Simulation summary

* FeNa4O6Zn in C2: r2SCAN+U mean Bader basin volume (Na) 7.6 Å³, mean Bader basin volume (Zn) 8.8 Å³, mean Bader basin volume (Fe) 6.5 Å³, mean Bader basin volume (O) 13.9 Å³
* O3TiZn in P-1: r2SCAN bulk modulus 65 GPa
* BiSbY2 in I41/amd: r2SCAN+rVV10 states at Fermi level with spin-orbit coupling 0.14 per eV per atom
* FrRuF6 in R-3m: r2SCAN field gradient Vzz (F) 13.8 ×10²¹ V/m², field gradient's asymmetry (F) 0.06